First-principles data

At the phonons alone in r²SCAN, at 300 K level, cubic dititanium carbide shows a r2SCAN electron mean free path at 300 K, including any spin-orbit correction of 9.5 nm and a ρph(300 K) of 27.23 μΩ cm.
At the DFT (PBEsol) level, Cd4Zn2Se2TeS3 (P1) shows a polycrystalline longitudinal sound velocity of 3.986 km/s, a transverse acoustic velocity vT in polycrystalline form of 1.918 km/s and an elastic-constant Debye temperature TD of 219.0 K.